Simulation summary

| compound | symmetry | functional | result |
|---|---|---|---|
| Ni2NaRb3Cl9 | P-3m1 | r2SCAN+U+rVV10 | volume of the unit cell (15 atoms) 362.2 Å³ |
| Ag2Ni3Sn2 | C2/m | PBE | unit cell volume 246.9 Å³; number of atoms in the cell 14 |
| MgKCO3F | P-6m2 | CHGNet 0.3.0 (machine-learned potential) | volume of the unit cell 89.52 Å³; number of atoms in the cell 7 |
| alpha-cesium antimony chloride | P-3m1 | r2SCAN+rVV10 | volume of the unit cell 449.4 Å³; number of atoms in the cell 14 |
| Sr2Au2NiO2Se2 | I4/mmm | PET-OMat-S (machine-learned potential) | unit cell volume (Z = 2) 331.6 Å³ |
| SrZnBiH | P3m1 | LDA+U | unit cell volume (4 atoms) 83.16 Å³ |
| Ga2MgSe2Te2 | C2 | MACE-MPA-0 (machine-learned potential) | unit cell volume 418.8 Å³; number of atoms in the cell 14; volume per atom 29.91 Å³ |
| Fe2ErB2 | I4/mmm | PBEsol | conventional cell volume 114.6 Å³; number of formula units Z 2 |
| TaS2Cl2 | C2/m | r2SCAN+rVV10 | volume of the conventional unit cell (20 atoms) 429.6 Å³; volume per atom 21.48 Å³ |
| BiAg2NaBr3Cl3 | P1 | r2SCAN | cell volume 282.5 Å³; number of formula units Z 1 |
| NaCl-type hafnium monocarbide | - | LDA | conventional cell volume 95.80 Å³; number of atoms in the cell 8 |
| beta-sodium azide | - | PET-OMat-S (machine-learned potential) | volume of the unit cell (hexagonal axes) 182.5 Å³; number of atoms in the cell 12 |
| TiNb | Pm-3m | r2SCAN | cell volume V 35.42 Å³; number of formula units Z 1 |
| MnCaBa2O6 | C2/c | r2SCAN+U | volume of the conventional unit cell (40 atoms) 573.6 Å³; volume per atom 14.34 Å³ |
| ZnRa3Ge2O8 | P-3m1 | r2SCAN | volume of the unit cell 222.2 Å³; number of atoms in the cell 14; volume per atom 15.87 Å³ |
| CsCl-type TlMg | - | LDA | volume of the conventional unit cell 45.60 Å³; number of atoms in the cell 2 |
| Na2PaUS6 | P21/c | r2SCAN | unit cell volume 489.8 Å³; number of atoms in the cell 20 |
| Al4In3P4As3 | R3m | r2SCAN | unit cell volume (hexagonal axes, Z = 3) 996.0 Å³ |
| NaLaZr2O6 | P4/mmm | r2SCAN | cell volume (10 atoms) 139.4 Å³ |
| In4GeSb2Te | I-42m | r2SCAN | unit cell volume 544.2 Å³; number of atoms in the cell 16 |
| sodium yttrium oxide | I41/amd | RPBE | volume of the conventional unit cell 227.9 Å³; number of formula units Z 4; volume per atom 14.24 Å³ |
| AlGaO3 | Pm-3m | PBEsol | unit cell volume 48.08 Å³; number of atoms in the cell 5 |
| GaY | Cmcm | HSE12s | volume of the conventional unit cell 193.7 Å³; number of atoms in the cell 8; volume per atom 24.22 Å³ |
| Sc2Pb | P63/mmc | PBEsol | cell volume V 136.1 Å³; number of atoms in the cell 6 |